Calculated properties

crystal, symmetry, system, theory, remark, result
ZnMg3S4, "P-43m, No. 215", N substituting for S, r2SCAN with HSE06 band edges, -, zero phonon line (electron capture at charge 0) 2.96 eV; relaxation energy (electron capture at charge 0) 0.78 eV; mean phonon energy (electron capture at charge 0) 41 meV; lower bound on the Huang Rhys factor (electron capture at charge 0) 19.3; classical barrier to nonradiative capture (electron capture at charge 0) 1.51 eV; emission peak if radiative (electron capture at charge 0) 2.18 eV
PtPd3Cr, "Cm, No. 8", -, DFT (r2SCAN), -, density 12.65 g/cm³; mean distance to the nearest neighbour 2.734 Å; mean distance from Pd to its 12 nearest neighbours 2.761 Å; mean distance from Pt to its 12 nearest neighbours 2.759 Å
Sn2CuSr, "Cmcm, No. 63", -, DFT (r2SCAN), -, density 6.33 g/cm³; energy above competing phases -6 meV/atom; cohesive energy 3.50 eV/atom; states at Fermi level 0.33 per eV per atom
SrCuMn2F8, Cmmm, on the lattice of SrCuFe2F8, hybrid DFT (HSE06), doubtful, net magnetic moment 0.75 μB/atom
AgY2NaSe4, "P2/m, No. 10", "neutral Ag-on-Se antisite defect (next to 1 Ag, 2 Na and 3 Y), supercell size: 32 atoms", hybrid DFT (HSE06), -, computed widest gap near the Fermi level 2.264 eV; computed gap between filled and empty levels 0.000 eV
ZnZr6N4, Cmcm, -, DFT (r2SCAN), -, bulk modulus 194 GPa
KInSe2, I-42d, (110) surface, DFT (r2SCAN), -, surface ionization energy 5.37 eV
Zn2LaBaSi2, "P-3m1, No. 164", "(0001) plane strained biaxially by +2%, remaining dimensions unchanged", hybrid DFT (HSE06), -, lowest optical phonon at the zone centre (negative if imaginary) 69.09 cm⁻¹
OsRbF6, "R-3m, No. 166", -, DFT (PBEsol), -, lowest optical phonon at the zone centre (negative if imaginary) -25.02 cm⁻¹
GeMoO4, "I4_1md, No. 109", -, r2SCAN+U, -, energy above hull 32 meV/atom; density 6.16 g/cm³
Ni3Rh2, "I4/mmm, No. 139", -, hybrid DFT (HSE06), doubtful: the cell isn't fully relaxed, net magnetic moment 1.06 μB/atom
Rb3WI2F6, C2/m, -, r2SCAN+U, -, effective density of valence states at 300 K 2e+20 per cm³; distance to the next valence band of its spin 0.10 eV; distance to the valence top of the other spin 0.00 eV
SnHgAu2SeTe3, "Cm, No. 8", -, PET-OMAD-S (machine-learned potential), -, volume 31.2 Å³/atom
WMoRu5Ir, Amm2, -, DFT (r2SCAN), -, computed band gap 0.00 eV
NbGaSr2O6, "Fm-3m, No. 225", -, DFT (PBEsol), -, lowest optical phonon at the zone centre (negative if imaginary) -113.4 cm⁻¹; mean electronic relative permittivity 4.787; long-wavelength refractive index (mean over directions) 2.188; birefringence (extraordinary less ordinary index) 0.000
Sr4NiGa3, Pmm2, -, DFT (r2SCAN), -, permittivity at 633 nm (ε1) -3.6; permittivity at 633 nm (ε2) 11
Cd3MgO4, "P-43m, No. 215", -, DFT (PBEsol), -, lowest optical phonon at the zone centre (negative if imaginary) 78.75 cm⁻¹; mean lattice thermal conductivity at 300 K 10.20 W/(m K); mean lattice thermal conductivity at 300 K with a single isotope of each element 10.58 W/(m K)
La3NTeSe, "P2_1/m, No. 11", -, r2SCAN+rVV10, -, bulk modulus 48 GPa
IrCu2K2O6, "R-3m, No. 166", -, r2SCAN+U, -, daylight through a 10 nm film 64 %; width of hyperbolic range 0.93 eV; mean interband ε2 from 800 to 2500 nm 23
amorphous Fe60Co28B6Zr6, -, -, DFT (r2SCAN), a learned potential made the glass, harmonic heat capacity (500 K) 0.428 J/(g K); harmonic heat capacity (600 K) 0.433 J/(g K)
Pb4Cu(SO4)2(OH)6, P-1, -, DFT (r2SCAN), -, vibrational free energy (50 K) 122 meV/atom; vibrational free energy (100 K) 120 meV/atom; vibrational free energy (200 K) 108 meV/atom; vibrational free energy (298 K) 89 meV/atom; vibrational free energy (600 K) 2 meV/atom; vibrational free energy (1000 K) -162 meV/atom
CsCrN6H18Cl4O8, "R-3, No. 148", -, r2SCAN+U+rVV10, -, electron mass (in the ab plane) 12 m_e
Ni2AgAsO6, "R3, No. 146", -, r2SCAN+U shifted to the HSE06 gap, -, refractive index at 589 nm (across c) 2.25; refractive index at 589 nm (along c) 2.70
AlInPAs, "R3m, No. 160", -, hybrid DFT (HSE06), -, computed band gap 2.06 eV